crystal  symmetry  functional  result
cesium cerium bismuth telluride Cs<sub>3</sub>Ce<sub>2</sub>BiTe<sub>6</sub>  C2/m, #12  r²SCAN+rVV10  average net Bader charge per Cs atom 0.76 e; average net Bader charge per Ce atom 1.72 e; average net Bader charge per Bi atom 0.92 e; average net Bader charge per Te atom -1.10 e
calcium cobalt phosphide Ca<sub>2</sub>Co<sub>6</sub>P<sub>5</sub>  I4/mmm, #139  r2SCAN meta-GGA  average net Bader charge per Ca atom 1.37 e; average net Bader charge per Co atom 0.10 e; average net Bader charge per P atom -0.67 e
La-Co-Ga compound LaCo<sub>6</sub>Ga<sub>6</sub>  Immm, #71  r2SCAN meta-GGA  average net Bader charge per La atom 1.39 e; average net Bader charge per Co atom -0.16 e; average net Bader charge per Ga atom -0.07 e
Mg-Cu-Ag compound Mg<sub>6</sub>Cu<sub>2</sub>Ag  Immm, #71  r2SCAN meta-GGA  average net Bader charge per Mg atom 1.38 e; average net Bader charge per Cu atom -2.71 e; average net Bader charge per Ag atom -2.88 e
Ti-Ni-Ag compound Ti<sub>8</sub>NiAg<sub>3</sub>  P4/mmm, #123  r2SCAN meta-GGA  average net Bader charge per Ni atom -1.44 e; average net Bader charge per Ag atom -1.01 e
Na4Sn3S8  C2/c  r2SCAN meta-GGA  average net Bader charge per Na atom 0.87 e; average net Bader charge per Sn atom 1.64 e; average net Bader charge per S atom -1.05 e
C8H12ClCu  P-1  r²SCAN+rVV10  average net Bader charge per Cu atom 0.67 e; average net Bader charge per C atom -0.03 e; average net Bader charge per H atom 0.02 e; average net Bader charge per Cl atom -0.63 e
half-Heusler HoNiBi  -  r2SCAN meta-GGA  average net Bader charge per Ho atom 1.51 e; average net Bader charge per Ni atom -0.78 e; average net Bader charge per Bi atom -0.74 e
calcium rhodium gallium silicide CaRh<sub>4</sub>Ga<sub>2</sub>Si  R-3m, #166  r2SCAN meta-GGA  average net Bader charge per Ca atom 1.33 e; average net Bader charge per Rh atom -0.82 e; average net Bader charge per Ga atom 0.41 e; average net Bader charge per Si atom 1.13 e
tantalum iron boride Ta<sub>7</sub>Fe<sub>6</sub>B<sub>8</sub>  P6/m, #175  r2SCAN meta-GGA  average net Bader charge per Ta atom 1.39 e; average net Bader charge per Fe atom -0.25 e; average net Bader charge per B atom -1.03 e
YCr2Fe10  Immm  r2SCAN meta-GGA  average net Bader charge per Y atom 1.66 e; average net Bader charge per Cr atom 0.42 e; average net Bader charge per Fe atom -0.25 e
SrY<sub>2</sub>Si<sub>3</sub>O<sub>10</sub>  P-1, #2  r2SCAN meta-GGA  average net Bader charge per Sr atom 1.67 e; average net Bader charge per Y atom 2.31 e; average net Bader charge per Si atom 3.32 e; average net Bader charge per O atom -1.62 e